First-principles data

Within r²SCAN, orthorhombic V2Rh3Pd (No. 65) is found to have an ε_2 at 0.5 eV excluding the intraband (Drude) term of 80, an ε_2 at 0.75 eV excluding the intraband (Drude) term of 75, an ε_2 at 1 eV excluding the intraband (Drude) term of 69, an ε_2 at 1.25 eV excluding the intraband (Drude) term of 68, an ε_2 at 1.5 eV excluding the intraband (Drude) term of 60 and an ε_2 at 2 eV excluding the intraband (Drude) term of 44.